r2SCAN + spin-orbit coupling gives Pt9Ni2Mn in P4/mmm, no. 123 a magneto-crystalline anisotropy energy density K_MCA of -0.84 MJ/m³, a magnetocrystalline anisotropy energy of -0.30 meV per magnetic atom and a spin-only saturation magnetization μ₀M_s of 0.52 T. r2SCAN meta-GGA predicts that NbV2Sn in P4/mmm has a resistivity–mean free path product along the worst axis of 22.6 ×10⁻¹⁶ Ω m². r2SCAN+rVV10 with independent particles and HSE06's gap predicts that BeLi2SiS4 in Pc, no. 7 has an Abbe no. of 27.2, a polarization-dependent absorption edge shift of 0.16 eV, an electronic contribution to the relative permittivity at the independent-particle level of 4.46, a theoretical maximum solar cell efficiency for a film 500 nm thick of 0.0 % and an α(589 nm) of 0.00 per μm. r2SCAN meta-GGA gives a (100) slab of α-NbO2 in I41/a, no. 88 (outermost layer O, subsurface O and Nb) a surface energy σ of 1.1 J m-2. GGA-PBEsol predicts that Al3CoW2 in R-3m, no. 166 (biaxial ε∥ = -1.5%, (0001) plane) has a volume per atom of 13 Å³ per atom. r2SCAN+rVV10 gives NpAgBr6 in C2/m, no. 12 an E_hull of 1 meV per atom, a cohesive energy Ec of 3.24 eV atom⁻¹, a ρ_calc of 5.44 g/cc and a ΔEf with SOC of -1.115 eV atom⁻¹. MACE-MPA-0 (machine-learned potential) predicts that CuIr2Co2Fe3 in P4/mmm, no. 123 (superlattice with 2/2 periodicity) has a bulk elastic modulus of 201 GPa. r2SCAN meta-GGA gives Na6WP4 in P63mc an elastic stiffness C11 of 56.3 GPa, an elastic stiffness C12 of 23.4 GPa, an elastic stiffness C13 of 20.1 GPa, an elastic stiffness C33 of 50.0 GPa and an elastic stiffness C44 of 17.2 GPa. r2SCAN meta-GGA gives Ti4GeAs7 in Pm an occupied As 4s band center relative to the Fermi level of -11.22 eV, a number of electrons in occupied 4p states per As atom of 3.5 and an occupied As 4p band center relative to the Fermi level of -3.69 eV. r2SCAN meta-GGA gives InBa6Si2 in Immm, no. 71 a formation energy from the elements of -0.4 eV atom⁻¹. r2SCAN meta-GGA gives Rh2CeSi in Cmcm, no. 63 a CIELAB lightness of 78, a CIELAB a* (+ red, − green) of 0.00, a CIELAB b* of -1 and a metric chroma C*ab of 1. GGA-PBEsol gives Co2RuMgC in P4/mmm, no. 123 (biaxial ε∥ = +3%, (001) plane) a calculated bandgap of 0.0 eV. r2SCAN+rVV10 gives BeRb4Sb2 in R-3m, no. 166 an average QTAIM charge of Rb of 0.73 e, an average QTAIM charge of Be of 1.35 e and an average QTAIM charge of Sb of -2.14 e. r2SCAN+rVV10 gives SbBF8 in P21/c, no. 14 a bulk elastic modulus of 13 GPa. HSE06 hybrid DFT predicts that LaRu2SiAs in I4mm (at 2 GPa) has a volume per atom of 18 Å³ per atom. r2SCAN meta-GGA predicts that WMg2O5 in Cmcm, no. 63 has an a-axis electron effective mass of 0.85 m₀, a conduction-band effective mass along b of 2.2 m₀ and an electron effective mass along the c axis of 2.5 m₀.